First-principles data

Within r2SCAN+rVV10, Cu₂MoSe₄ [I4̄2m] is found to have an E_above_hull of 37 meV per atom, a cohesive energy E_c of 3.98 eV atom⁻¹ and a density of 5.51 g/cm^3.
BaMn(BO₃)₂ [R3̄] was studied in r2SCAN+U, where its E_above_hull equals 21 meV per atom and its density equals 4.37 g/cm^3.
Sr₂ThF₈ [I4/mmm] was studied in r2SCAN, where its E_above_hull equals 63 meV per atom, its cohesive energy E_c equals 5.80 eV atom⁻¹, its density equals 4.79 g/cm^3 and its E_form (SOC) equals -4.299 eV atom⁻¹.
C9H9BrCuN5 [P-1] was studied in r2SCAN+rVV10, where its E_above_hull equals 279 meV per atom, its cohesive energy E_c equals 4.77 eV atom⁻¹ and its density equals 2.10 g/cm^3.
Within r2SCAN, TlAc₃O₆ [Cmc2₁] is found to have an E_above_hull of 0.0 meV per atom, a cohesive energy E_c of 5.90 eV atom⁻¹, a density of 8.87 g/cm^3 and an E_form (SOC) of -2.926 eV atom⁻¹.
Within r2SCAN, Tl2Sn(PO4)2 [P-3] is found to have an E_above_hull of 0.0 meV per atom, a cohesive energy E_c of 4.85 eV atom⁻¹, a density of 5.71 g/cm^3 and an E_form (SOC) of -1.980 eV atom⁻¹.
Within r2SCAN, CsSi [I41/acd] is found to have an E_above_hull of 13 meV per atom, a cohesive energy E_c of 2.83 eV atom⁻¹ and a density of 3.54 g/cm^3.
Within r2SCAN, Ba3CaBi2O9 [Immm] is found to have an E_above_hull of 0.0 meV per atom, a cohesive energy E_c of 4.80 eV atom⁻¹, a density of 7.09 g/cm^3 and an E_form (SOC) of -2.180 eV atom⁻¹.
Within r2SCAN+rVV10, C₄N₅S₃Cl₃ [P2₁/m] is found to have an E_above_hull of 252 meV per atom, a cohesive energy E_c of 4.40 eV atom⁻¹ and a density of 2.13 g/cm^3.
Within r2SCAN+rVV10, KMgZnCl₅ [C2/c] is found to have an E_above_hull of 9 meV per atom, a cohesive energy E_c of 3.33 eV atom⁻¹ and a density of 2.55 g/cm^3.
C2H4N4 [Cc] was studied in r2SCAN+rVV10, where its E_above_hull equals 259 meV per atom, its cohesive energy E_c equals 4.37 eV atom⁻¹ and its density equals 1.50 g/cm^3.
KFe(HSO₄)(SO₄)·2H₂O [P1] was studied in r2SCAN+U, where its E_above_hull equals 2 meV per atom and its density equals 2.57 g/cm^3.
Mn₂(HPO₃)F₂ [Pnma] was studied in r2SCAN+U, where its E_above_hull equals 0.0 meV per atom and its density equals 3.53 g/cm^3.
SrAgP [I4₁md] was studied in r2SCAN, where its E_above_hull equals 61 meV per atom, its cohesive energy E_c equals 3.51 eV atom⁻¹ and its density equals 5.29 g/cm^3.
Within r2SCAN+U, Tl₄CePu₃O₁₂ [C2/m] is found to have an E_above_hull of 173 meV per atom and a density of 9.72 g/cm^3.
Within r2SCAN+U, Rb₃CdNi₂F₉ [P3̄m1] is found to have an E_above_hull of 0.0 meV per atom and a density of 4.97 g/cm^3.